DFT results

## NiCdF5 [#15]
r2SCAN+U results
calculated density: 4.77 g/cm^3
decomposition energy (negative if stable): 13 meV per atom